According to r2SCAN meta-GGA, AgCO2 in P2_1/c has a vibrational entropy (50 K) of 0.46 k_B per atom, a vibrational entropy (100 K) of 1.13 k_B per atom, a vibrational entropy (200 K) of 2.15 k_B per atom, a vibrational entropy (298 K) of 2.90 k_B per atom, a vibrational entropy (600 K) of 4.47 k_B per atom and a vibrational entropy (1000 K) of 5.83 k_B per atom.

According to r2SCAN+rVV10, TcO3F in P2_1/c has a vibrational entropy (50 K) of 11.0 J/(mol K), a vibrational entropy (100 K) of 31.5 J/(mol K), a vibrational entropy (200 K) of 72.0 J/(mol K), a vibrational entropy (298 K) of 104.5 J/(mol K), a vibrational entropy (600 K) of 176.0 J/(mol K) and a vibrational entropy (1000 K) of 235.5 J/(mol K).

At the r2SCAN meta-GGA level, CuAlTeSe in I2_12_12_1 shows a vibrational entropy (50 K) of 20.4 J/(mol K), a vibrational entropy (100 K) of 54.0 J/(mol K), a vibrational entropy (200 K) of 106.8 J/(mol K), a vibrational entropy (298 K) of 142.4 J/(mol K), a vibrational entropy (600 K) of 209.6 J/(mol K) and a vibrational entropy (1000 K) of 260.0 J/(mol K).

According to r2SCAN meta-GGA, CaB2S4 in Pbcn has a vibrational entropy (50 K) of 20.3 J/(mol K), a vibrational entropy (100 K) of 58.1 J/(mol K), a vibrational entropy (200 K) of 123.2 J/(mol K), a vibrational entropy (298 K) of 172.2 J/(mol K), a vibrational entropy (600 K) of 275.8 J/(mol K) and a vibrational entropy (1000 K) of 360.5 J/(mol K).

At the r2SCAN+rVV10 level, ZrW2O8 in C2/m shows a vibrational entropy (50 K) of 23 J/(mol K), a vibrational entropy (100 K) of 69 J/(mol K), a vibrational entropy (200 K) of 160 J/(mol K), a vibrational entropy (298 K) of 233 J/(mol K), a vibrational entropy (600 K) of 393 J/(mol K) and a vibrational entropy (1000 K) of 524 J/(mol K). Experiment gives ZrW2O8 (α, P213) a standard entropy of 257.96 J/(mol K) (298.15 K).

At the r2SCAN+U level, NiScF5 in C2/c shows a vibrational entropy (50 K) of 9.8 J/(mol K), a vibrational entropy (100 K) of 42.0 J/(mol K), a vibrational entropy (200 K) of 108.5 J/(mol K), a vibrational entropy (298 K) of 162.4 J/(mol K), a vibrational entropy (600 K) of 273.0 J/(mol K) and a vibrational entropy (1000 K) of 359.1 J/(mol K).

According to r2SCAN meta-GGA, pyrochlore Nd2Pt2O7 has a vibrational entropy (50 K) of 16 J/(mol K), a vibrational entropy (100 K) of 57 J/(mol K), a vibrational entropy (200 K) of 143 J/(mol K), a vibrational entropy (298 K) of 218 J/(mol K), a vibrational entropy (600 K) of 383 J/(mol K) and a vibrational entropy (1000 K) of 517 J/(mol K).

According to r2SCAN meta-GGA, barytocalcite Ba0.5Ca0.5CO3 has a vibrational entropy (50 K) of 9.5 J/(mol K), a vibrational entropy (100 K) of 31.5 J/(mol K), a vibrational entropy (200 K) of 71.0 J/(mol K), a vibrational entropy (298 K) of 101.0 J/(mol K), a vibrational entropy (600 K) of 166.0 J/(mol K) and a vibrational entropy (1000 K) of 222.0 J/(mol K).

At the r2SCAN+rVV10 level, CuCrP2S6 in P21/c shows a vibrational entropy (50 K) of 23 J/(mol K), a vibrational entropy (100 K) of 73 J/(mol K), a vibrational entropy (200 K) of 172 J/(mol K), a vibrational entropy (298 K) of 250 J/(mol K), a vibrational entropy (600 K) of 408 J/(mol K) and a vibrational entropy (1000 K) of 532 J/(mol K).

According to r2SCAN meta-GGA, MnRh2Te2Se2 in C2/m has a vibrational entropy (50 K) of 28.0 J/(mol K), a vibrational entropy (100 K) of 91.0 J/(mol K), a vibrational entropy (200 K) of 189.7 J/(mol K), a vibrational entropy (298 K) of 254.8 J/(mol K), a vibrational entropy (600 K) of 374.5 J/(mol K) and a vibrational entropy (1000 K) of 462.7 J/(mol K).

At the r2SCAN+rVV10 level, NaGdCl4 in P-1 shows a vibrational entropy (50 K) of 29.4 J/(mol K), a vibrational entropy (100 K) of 82.8 J/(mol K), a vibrational entropy (200 K) of 166.2 J/(mol K), a vibrational entropy (298 K) of 221.4 J/(mol K), a vibrational entropy (600 K) of 322.8 J/(mol K) and a vibrational entropy (1000 K) of 399.0 J/(mol K).

At the r2SCAN+rVV10 level, Rb3PS4 in Pnma shows a vibrational entropy (50 K) of 55.2 J/(mol K), a vibrational entropy (100 K) of 128.0 J/(mol K), a vibrational entropy (200 K) of 229.6 J/(mol K), a vibrational entropy (298 K) of 298.4 J/(mol K), a vibrational entropy (600 K) of 430.4 J/(mol K) and a vibrational entropy (1000 K) of 530.4 J/(mol K).